Simulation summary

GeO in Imm2, under 1 GPa
functional: optPBE-vdW
lowest optical phonon at the zone centre (negative if imaginary): 122.8 cm⁻¹

BaZn2Al2 in I4/mmm
functional: r²SCAN
formation energy: -0.3 eV per atom

cubic ZrO₂(110)/cubic Bi₄Si₃O₁₂(110) interface
functional: r²SCAN+rVV10 with HSE06 band edges
valence offset (film less substrate): -0.594 eV
conduction offset (film less substrate): -0.434 eV

Zr3(AsO4)4(O2)2 in P-1, (010) surface, ending in O over O and O
functional: r²SCAN
filled surface states above valence top: 0.77 eV
tensile surface stress averaged over directions: 0.5 N/m